First-principles data

Crystal  Symmetry  Method  Result
InGaAlSb3  Cm  MACE-MPA-0 (machine-learned potential)  unit cell volume (Z = 4) 763.3 Å³
Ca2YZn  P4mm, No. 99  r2SCAN meta-GGA  volume of the conventional unit cell (4 atoms) 126.7 Å³
Ba2Sb2Zn  Ibam, No. 72  r2SCAN meta-GGA  unit cell volume 723.6 Å³; number of formula units Z 4
rock-salt TiN  Fm-3m  DFT (PBEsol)  volume of the unit cell 74.63 Å³; number of formula units Z 4
Mg3Se4Zn  R-3m, No. 166  r2SCAN meta-GGA  unit cell volume (hexagonal axes) 480.1 Å³; number of formula units Z 3; volume per atom 20.01 Å³
Al4Ge3Mn4Si  I4mm, No. 107  SevenNet-l3i5 (machine-learned potential)  volume of the unit cell 352.2 Å³; number of formula units Z 2
TaAu3  Pm-3m  DFT (PBEsol)  unit-cell volume (4 atoms) 69.14 Å³; volume per atom 17.28 Å³
O4SiTlY  Pnma, No. 62  r2SCAN meta-GGA  volume of the unit cell (28 atoms) 410.2 Å³
AlAu2Cu9  P-3m1  r2SCAN+SOC  volume of the conventional unit cell (Z = 1) 152.9 Å³; volume per atom 12.74 Å³
GeS16Te7  R-3m, No. 166  HSE06+D3  unit-cell volume (hexagonal axes, Z = 3) 1646 Å³; volume per atom 22.86 Å³
Cr2HfN3  I4/mmm, No. 139  MACE-MPA-0 (machine-learned potential)  conventional cell volume (12 atoms) 121.8 Å³
GaInO3  C2/m, No. 12  vdW-DF-cx  volume of the conventional unit cell (Z = 4) 236.9 Å³; volume per atom 11.85 Å³
BaHfSb2  R-3m, No. 166  r2SCAN meta-GGA  unit cell volume (hexagonal axes, 12 atoms) 388.0 Å³
AsLa5Pb3  P6_3/mcm, No. 193  r2SCAN meta-GGA  unit cell volume (Z = 2) 601.7 Å³
IrNi3Y2  R-3m, No. 166  vdW-DF-C09  unit-cell volume (hexagonal axes, Z = 3) 277.3 Å³; volume per atom 15.41 Å³
Ca5Ga2N4  Cmce, No. 64  r2SCAN meta-GGA  volume of the conventional unit cell (44 atoms) 767.4 Å³